First-principles data

* cubic silver chromium selenide (AgCr₂Se₄) [Fd3̄m]: DFT (r2SCAN) mass density 5.77 g/cm^3, energy relative to the most stable decomposition products -22 meV/atom, cohesive energy 3.50 eV per atom, density of states at the Fermi level 0.39 per eV per atom
* monoclinic BiTeS [C2/m]: r2SCAN+rVV10 mass density 6.71 g/cm^3
* AgScMoO5 [P212121]: DFT (r2SCAN) mass density 4.83 g/cm^3, energy relative to the most stable decomposition products 57 meV/atom, cohesive energy 5.61 eV per atom
* 1T-TaS2 [P-3m1]: vdW-DF3-opt2 mass density 7.15 g/cm^3, energy relative to the most stable decomposition products 20 meV/atom, density of states at the Fermi level 0.50 per eV per atom [observed: density = 7.16 g/cm³ (1s, x-ray)]
* tetragonal lanthanum rhodium germanide (LaRh₂Ge₂) [I4/mmm]: DFT (PBEsol) mass density 8.941 g/cm^3, mean NN distance 2.606 angstrom, lattice constant a 4.151 angstrom, length of lattice vector c 10.56 angstrom, avg. NN distance at the Rh site (4 neighbors) 2.451 angstrom [observed: a = 4.184, c = 10.541 Å (CeAl2Ga2 type)]
* trigonal ordered Cs₀.₅Rb₀.₅Br [P3̄m1], superlattice with 2/2 periodicity: DFT (r2SCAN) mass density 3.498 g/cm^3, mean NN distance 3.545 angstrom, lattice constant a 4.875 angstrom, length of lattice vector c 17.44 angstrom, avg. distance from Cs to its 6 NNs 3.620 angstrom, avg. distance from Rb to its 6 NNs 3.502 angstrom
* cubic intermetallic LiWRu₂ [Fm3̄m]: DFT (r2SCAN) mass density 12.07 g/cm^3, energy relative to the most stable decomposition products -22 meV/atom, cohesive energy 5.59 eV per atom, density of states at the Fermi level 0.67 per eV per atom
* orthorhombic scandium cobalt carbide (ScCoC₂) [Amm2]: DFT (r2SCAN) mass density 5.096 g/cm^3, mean NN distance 1.776 angstrom, lattice constant a 3.249 angstrom, length of lattice vector b 4.423 angstrom, length of lattice vector c 5.801 angstrom, avg. NN distance at the Co site (4 neighbors) 1.908 angstrom
* amorphous S₆₆Sb₂₆Ge₈: r2SCAN+rVV10 (remark: a learned potential made the glass) ρ 3.54 g/cm^3
* orthorhombic potassium thorium oxide (K₂Th₂O₅) [Pnna]: DFT (r2SCAN) mass density 5.82 g/cm^3, energy relative to the most stable decomposition products 144 meV/atom, cohesive energy 6.22 eV per atom
* tetragonal intermetallic Y₂Ni₄InGa₃ [P4̄m2]: DFT (r2SCAN) mass density 7.30 g/cm^3
* monoclinic nickel oxide (Ni₇O₈) [C2/m]: r2SCAN+U mass density 6.29 g/cm^3
* MnGa2Si3 [C2/m]: DFT (r2SCAN) mass density 4.38 g/cm^3, energy relative to the most stable decomposition products 70 meV/atom, cohesive energy 3.87 eV per atom, density of states at the Fermi level 0.21 per eV per atom
* triclinic yttrium vanadium oxide (Y₅V₂O₁₂) [P1̄]: r2SCAN+U mass density 5.07 g/cm^3, energy relative to the most stable decomposition products 10 meV/atom
* TiTa3N6 [Cmcm]: DFT (r2SCAN) mass density 9.39 g/cm^3, energy relative to the most stable decomposition products 194 meV/atom, cohesive energy 6.94 eV per atom, density of states at the Fermi level 0.14 per eV per atom
* tetragonal SrCuSF [P4/nmm]: r2SCAN+rVV10 mass density 5.09 g/cm^3, energy relative to the most stable decomposition products -26 meV/atom, cohesive energy 4.85 eV per atom
* tetragonal intermetallic TiPd₆Cu [P4/mmm]: DFT (r2SCAN) mass density 10.75 g/cm^3, energy relative to the most stable decomposition products 19 meV/atom, cohesive energy 4.53 eV per atom, density of states at the Fermi level 0.77 per eV per atom
* rhombohedral gold copper oxide (AuCuO₂) [R3̄m]: DFT (PBEsol) mass density 8.668 g/cm^3, mean NN distance 1.886 angstrom, lattice constant a 3.479 angstrom, length of lattice vector c 16.04 angstrom, avg. NN distance at the Au site (6 neighbors) 2.197 angstrom
* rhombohedral lithium silver selenide (LiAgSe) [R3̄m]: r2SCAN+D4 mass density 5.32 g/cm^3, energy relative to the most stable decomposition products 49 meV/atom, density of states at the Fermi level 0.00 per eV per atom
* amorphous W₇₆Al₂₄: DFT (r2SCAN) (remark: a learned potential made the glass; some cells are partly ordered) ρ 15.2 g/cm^3
* hexagonal Sc₃Hf₃MnTeSe [P6̄], (101̄0)-layered antiferromagnetic order: DFT (PBEsol) mass density 8.744 g/cm^3, mean NN distance 2.711 angstrom
* amorphous Sb₃₂S₃₀Ge₂₅Ga₁₃: r2SCAN+rVV10 (remark: a learned potential made the glass) ρ 4.82 g/cm^3
* amorphous TiO₂-Ta₂O₅ (molar ratio 81:19): r2SCAN+rVV10 (remark: a learned potential made the glass) ρ 5.462 g/cm^3, Young's modulus E 109.952 GPa, mean cation coordination number 5.596, average bond length d_avg 1.942 angstrom, energy of formation -3.200 eV per atom
* orthorhombic Ac₄GeTe₃ [Cmmm]: r2SCAN+rVV10 mass density 7.67 g/cm^3, energy relative to the most stable decomposition products 4 meV/atom, cohesive energy 5.00 eV per atom, density of states at the Fermi level 0.39 per eV per atom
* tetragonal intermetallic VNi₂Ga [P4/mmm]: DFT (r2SCAN) mass density 8.371 g/cm^3, mean NN distance 2.507 angstrom, lattice constant a 2.634 angstrom, length of lattice vector c 6.809 angstrom, avg. NN distance at the V site (12 neighbors) 2.581 angstrom
* monoclinic C₉H₈O [P2₁/c]: r2SCAN+rVV10 mass density 1.32 g/cm^3
* tetragonal MoWAg₂CuAl₃ [P4mm], superlattice with 1/1 periodicity: DFT (r2SCAN) mass density 8.767 g/cm^3, mean NN distance 2.687 angstrom, lattice constant a 3.800 angstrom, length of lattice vector c 8.394 angstrom, avg. distance from W to its 12 NNs 2.748 angstrom, avg. distance from Mo to its 12 NNs 2.820 angstrom
* amorphous In₂O₃-GeO₂ (38.7 mol% GeO₂, balance In₂O₃): r2SCAN+rVV10 (remark: a learned potential made the glass) ρ 6.344 g/cm^3, Young's modulus E 99.850 GPa, mean cation coordination number 5.416, average bond length d_avg 2.088 angstrom, energy of formation -1.786 eV per atom
* cubic uranium cobalt antimonide (U₃Co₃Sb₄) [I4̄3d]: DFT (r2SCAN) mass density 11.1 g/cm^3
* monoclinic magnesium gallium aluminum oxide (Mg₂GaAlO₅) [Cc]: DFT (r2SCAN) mass density 4.14 g/cm^3, cohesive energy 5.43 eV per atom
* Ta3Ni2Si [Fd-3m]: DFT (r2SCAN) mass density 13.32 g/cm^3, energy relative to the most stable decomposition products 84 meV/atom, cohesive energy 6.73 eV per atom, density of states at the Fermi level 0.66 per eV per atom
* ZrTaN [P4/nmm], no spin: r2SCAN+rVV10 mass density 11.02 g/cm^3, cohesive energy 7.66 eV per atom, density of states at the Fermi level 0.468 per eV per atom